According to r2SCAN+U, FeH2P2O7 (C2/c) (at 600 K) has a cubic force at classical thermal amplitudes (% of harmonic) of 19.

According to r2SCAN+rVV10, a hexagonal Pt2Si3(0001)/Fe2P-type Pd2Si(10-10) stack, fit 2 has an ideal work of separation of 2.76 J/m2, a minimum distance across the interface d_min of 2.36 Å and a contact potential of -0.410 eV.